Simulation summary

crystal; symmetry; functional; maximum ρλ over the transport axes [×10⁻¹⁶ Ω m²]
FeNbGe; P4/nmm; r2SCAN; 33.5